the study of a defect (r2SCAN, along one configuration coordinate) predicts that Fe incorporated on the Si sublattice (Fe_Si) in 3C-CSi in F-43m, No. 216 has a full width at half maximum of the defect emission at 300 K of 0.34 eV and a Huang-Rhys factor of the defect of 2.9.
the study of a defect (r2SCAN, along one configuration coordinate) predicts that Ru incorporated on the Ta sublattice (Ru_Ta) in M'-O4TaY in P2/c, No. 13 has a full width at half maximum of the defect emission at 300 K of 0.59 eV and a Huang-Rhys factor of the defect of 10.4.
the study of a defect (r2SCAN, along one configuration coordinate) gives vanadium incorporated on the Si sublattice in pyrochlore O7Sc2Si2 a full width at half maximum of the defect emission at 300 K of 0.71 eV and a Huang-Rhys factor of the defect of 11.0.